Formula & Space group & Method & Remark & Result \\
\hline
C12H24Br8Fe3N24 & P-3 & r²SCAN+rVV10 & - & per-atom electron population of the occupied H(1s) states 0.6; mean energy of the filled hydrogen 1s states measured from the valence band edge -6.78 eV; per-atom electron population of the occupied Br(4p) states 5.5; mean energy of the filled bromine 4p states measured from the valence band edge -2.55 eV \\
HgCdTe2 (100) [zincblende (110)] deposited on Sr2Si (100) & - & r²SCAN+rVV10 & - & interface separation energy 1.32 J/m2; minimum interfacial distance 2.56 Å; interface dipole 2.05 eV \\
amorphous ZrO2-TiO2-La2O3 (33.3 mol% TiO2 and 11.1 mol% La2O3, balance ZrO2) & - & r²SCAN+rVV10 & a learned potential made the glass & mean Born effective charge of lanthanum 4.40 e; mean Born effective charge of oxygen -2.59 e; mean Born effective charge of titanium 4.75 e; mean Born effective charge of zirconium 5.22 e \\
CaAlSnH & P3m1, #156 & DSH & - & theoretical VBM–CBM gap 0.79 eV \\